Computed values

Crystal & Symmetry & Method & Result \\
\hline
IrNiAsO6 & P-31c & r²SCAN+U & E_above_hull 77 meV atom⁻¹; DOS at the Fermi level 0.14 per eV per atom; unrenormalised electronic heat capacity coefficient 2.97 mJ/(mol K²); D_calc 7.59 g cm⁻³; formation energy with SOC -1.168 eV/atom \\
AlPtSr2O6 & P-1 & DFT-r2SCAN & E_above_hull 6 meV atom⁻¹; cohesion energy 5.32 eV/atom; DOS at the Fermi level 0.49 per eV per atom; unrenormalised electronic heat capacity coefficient 11.7 mJ/(mol K²); D_calc 7.11 g cm⁻³; formation energy with SOC -2.355 eV/atom \\
CoRhAl2 & P4/mmm & DFT-r2SCAN & E_above_hull 8 meV atom⁻¹; cohesion energy 5.18 eV/atom; DOS at the Fermi level 0.22 per eV per atom; unrenormalised electronic heat capacity coefficient 2.08 mJ/(mol K²); D_calc 7.27 g cm⁻³ \\
PdNiY & Imma & DFT-r2SCAN & E_above_hull 92 meV atom⁻¹; cohesion energy 4.88 eV/atom; DOS at the Fermi level 0.46 per eV per atom; unrenormalised electronic heat capacity coefficient 3.27 mJ/(mol K²); D_calc 8.32 g cm⁻³ \\
AgMg4Y5 & P4/mmm & DFT-r2SCAN & E_above_hull 4 meV atom⁻¹; cohesion energy 3.18 eV/atom; DOS at the Fermi level 0.87 per eV per atom; unrenormalised electronic heat capacity coefficient 20.4 mJ/(mol K²); D_calc 4.02 g cm⁻³ \\
V4Ni5Rh4 & I4/m & DFT-r2SCAN & E_above_hull 72 meV atom⁻¹; cohesion energy 5.15 eV/atom; DOS at the Fermi level 0.99 per eV per atom; unrenormalised electronic heat capacity coefficient 30.3 mJ/(mol K²); D_calc 9.40 g cm⁻³ \\
ZnAu6Sr & P4/mmm & DFT-r2SCAN & E_above_hull 75 meV atom⁻¹; cohesion energy 3.32 eV/atom; DOS at the Fermi level 0.36 per eV per atom; unrenormalised electronic heat capacity coefficient 6.88 mJ/(mol K²); D_calc 13.34 g cm⁻³; formation energy with SOC -0.343 eV/atom \\
FeMn2CaSr3O10 & I4mm & r²SCAN+U & E_above_hull 28 meV atom⁻¹; DOS at the Fermi level 0.12 per eV per atom; unrenormalised electronic heat capacity coefficient 4.8 mJ/(mol K²); D_calc 5.26 g cm⁻³ \\
CdBaGe & P63/mmc & DFT-r2SCAN & E_above_hull 0.0 meV atom⁻¹; cohesion energy 2.91 eV/atom; DOS at the Fermi level 0.09 per eV per atom; unrenormalised electronic heat capacity coefficient 0.63 mJ/(mol K²); D_calc 5.83 g cm⁻³ \\
AgPdMg & Cm & DFT-r2SCAN & E_above_hull 60 meV atom⁻¹; cohesion energy 3.31 eV/atom; DOS at the Fermi level 0.23 per eV per atom; unrenormalised electronic heat capacity coefficient 1.62 mJ/(mol K²); D_calc 8.11 g cm⁻³ \\
Ta3RuS8 & Imm2 & r²SCAN+rVV10 & E_above_hull 50 meV atom⁻¹; cohesion energy 5.74 eV/atom; DOS at the Fermi level 0.28 per eV per atom; unrenormalised electronic heat capacity coefficient 8.0 mJ/(mol K²); D_calc 6.59 g cm⁻³; formation energy with SOC -1.039 eV/atom \\
Pt3Pd12Fe & P4/mmm & DFT-r2SCAN & E_above_hull 21 meV atom⁻¹; cohesion energy 4.49 eV/atom; DOS at the Fermi level 1.22 per eV per atom; unrenormalised electronic heat capacity coefficient 46.1 mJ/(mol K²); D_calc 13.4 g cm⁻³; formation energy with SOC -0.066 eV/atom \\
Y6IrZn5 & Cmmm & DFT-r2SCAN & E_above_hull 0.0 meV atom⁻¹; cohesion energy 3.77 eV/atom; DOS at the Fermi level 0.61 per eV per atom; unrenormalised electronic heat capacity coefficient 17.3 mJ/(mol K²); D_calc 6.61 g cm⁻³; formation energy with SOC -0.498 eV/atom \\
ordered TaSe1.5S0.5 & P-1 & r²SCAN+rVV10 & E_above_hull 35 meV atom⁻¹; cohesion energy 5.62 eV/atom; DOS at the Fermi level 0.50 per eV per atom; unrenormalised electronic heat capacity coefficient 3.51 mJ/(mol K²); D_calc 7.96 g cm⁻³; formation energy with SOC -0.969 eV/atom \\
ZnLa2Si3 & P-6m2 & DFT-r2SCAN & E_above_hull 7 meV atom⁻¹; cohesion energy 4.64 eV/atom; DOS at the Fermi level 0.20 per eV per atom; unrenormalised electronic heat capacity coefficient 2.82 mJ/(mol K²); D_calc 5.39 g cm⁻³ \\
Zr4Hf2Sc5 & C2/m & DFT-r2SCAN & E_above_hull 76 meV atom⁻¹; cohesion energy 5.00 eV/atom; DOS at the Fermi level 1.22 per eV per atom; unrenormalised electronic heat capacity coefficient 31.6 mJ/(mol K²); D_calc 6.10 g cm⁻³; formation energy with SOC 0.058 eV/atom \\
PdBa4 & P2/m & r²SCAN+rVV10 & E_above_hull 0.0 meV atom⁻¹; cohesion energy 2.94 eV/atom; DOS at the Fermi level 0.48 per eV per atom; unrenormalised electronic heat capacity coefficient 5.70 mJ/(mol K²); D_calc 4.15 g cm⁻³ \\
Cd6Eu11Sb12 & C2/m & r²SCAN+rVV10 & E_above_hull 0.0 meV atom⁻¹; cohesion energy 3.32 eV/atom; DOS at the Fermi level 0.16 per eV per atom; unrenormalised electronic heat capacity coefficient 11.0 mJ/(mol K²); D_calc 7.23 g cm⁻³; formation energy with SOC -0.979 eV/atom \\
GaCuIrCa2 & Imm2 & DFT-r2SCAN & E_above_hull 0.0 meV atom⁻¹; cohesion energy 4.09 eV/atom; DOS at the Fermi level 0.44 per eV per atom; unrenormalised electronic heat capacity coefficient 5.15 mJ/(mol K²); D_calc 6.59 g cm⁻³; formation energy with SOC -0.479 eV/atom \\
Zn2Ni & P4/mmm & DFT-r2SCAN & E_above_hull 37 meV atom⁻¹; cohesion energy 2.72 eV/atom; DOS at the Fermi level 0.33 per eV per atom; unrenormalised electronic heat capacity coefficient 2.31 mJ/(mol K²); D_calc 7.20 g cm⁻³ \\
CuFeSb & P4/nmm & DFT-r2SCAN & E_above_hull 45 meV atom⁻¹; cohesion energy 3.66 eV/atom; DOS at the Fermi level 0.38 per eV per atom; unrenormalised electronic heat capacity coefficient 2.70 mJ/(mol K²); D_calc 8.37 g cm⁻³; formation energy with SOC 0.048 eV/atom \\
ZnPtPd3 & C2/c & DFT-r2SCAN & E_above_hull 21 meV atom⁻¹; cohesion energy 4.18 eV/atom; DOS at the Fermi level 1.15 per eV per atom; unrenormalised electronic heat capacity coefficient 13.55 mJ/(mol K²); D_calc 13.12 g cm⁻³; formation energy with SOC -0.284 eV/atom \\
Ag3CuY4 & P4/mmm & DFT-r2SCAN & E_above_hull 8 meV atom⁻¹; cohesion energy 3.92 eV/atom; DOS at the Fermi level 0.55 per eV per atom; unrenormalised electronic heat capacity coefficient 10.40 mJ/(mol K²); D_calc 6.68 g cm⁻³ \\
TiW3 & Immm & DFT-r2SCAN & E_above_hull 23 meV atom⁻¹; cohesion energy 7.20 eV/atom; DOS at the Fermi level 0.74 per eV per atom; unrenormalised electronic heat capacity coefficient 6.92 mJ/(mol K²); D_calc 15.71 g cm⁻³; formation energy with SOC -0.044 eV/atom \\
Ga4CoSm & Cmcm & DFT-r2SCAN & E_above_hull 12 meV atom⁻¹; DOS at the Fermi level 0.32 per eV per atom; unrenormalised electronic heat capacity coefficient 4.56 mJ/(mol K²); D_calc 7.89 g cm⁻³ \\
Zn3IrSr3 & C2/m & DFT-r2SCAN & E_above_hull 20 meV atom⁻¹; cohesion energy 2.71 eV/atom; DOS at the Fermi level 0.58 per eV per atom; unrenormalised electronic heat capacity coefficient 9.59 mJ/(mol K²); D_calc 5.72 g cm⁻³; formation energy with SOC -0.278 eV/atom \\
Ga4Cu5Mg2 & Fmmm & DFT-r2SCAN & E_above_hull 103 meV atom⁻¹; cohesion energy 3.21 eV/atom; DOS at the Fermi level 0.27 per eV per atom; unrenormalised electronic heat capacity coefficient 6.9 mJ/(mol K²); D_calc 6.16 g cm⁻³ \\
InZn3Ag4Ba2 & P-4m2 & DFT-r2SCAN & E_above_hull 67 meV atom⁻¹; cohesion energy 2.47 eV/atom; DOS at the Fermi level 0.47 per eV per atom; unrenormalised electronic heat capacity coefficient 11.0 mJ/(mol K²); D_calc 6.98 g cm⁻³ \\
Tl2KS2 & R-3m & r²SCAN+rVV10 & E_above_hull 27 meV atom⁻¹; cohesion energy 3.05 eV/atom; DOS at the Fermi level 0.26 per eV per atom; unrenormalised electronic heat capacity coefficient 3.10 mJ/(mol K²); D_calc 6.28 g cm⁻³; formation energy with SOC -0.665 eV/atom \\
Sn2Y6SbTe3 & C2/m & r²SCAN+rVV10 & E_above_hull 0.0 meV atom⁻¹; cohesion energy 4.99 eV/atom; DOS at the Fermi level 0.20 per eV per atom; unrenormalised electronic heat capacity coefficient 5.8 mJ/(mol K²); D_calc 5.95 g cm⁻³; formation energy with SOC -1.382 eV/atom \\
AgZr4S8 & R-3m & DFT-r2SCAN & E_above_hull 55 meV atom⁻¹; cohesion energy 5.39 eV/atom; DOS at the Fermi level 0.41 per eV per atom; unrenormalised electronic heat capacity coefficient 12.7 mJ/(mol K²); D_calc 4.00 g cm⁻³ \\
Mg4PdPt15 & P4/mmm & DFT-r2SCAN & E_above_hull 0.0 meV atom⁻¹; cohesion energy 5.32 eV/atom; DOS at the Fermi level 0.84 per eV per atom; unrenormalised electronic heat capacity coefficient 39.4 mJ/(mol K²); D_calc 17.16 g cm⁻³; formation energy with SOC -0.492 eV/atom \\